DFT results

compound	symmetry	system	method	δ(Eu) relative to EuF3 [mm/s]	Eu quadrupole interaction eQV_zz [mm/s]	europium electric field gradient (Vzz) [×10²¹ V/m²]	europium electric field gradient (EFG) asymmetry parameter
BaEuSn	Pnma	151Eu Mössbauer spectrum	r2SCAN	-8.6	3.66	2.92	0.08
monoclinic Li2EuGeSeS3	Cm, no. 8	151Eu Mössbauer spectrum	r2SCAN	-13.4	-2.73	-2.17	0.54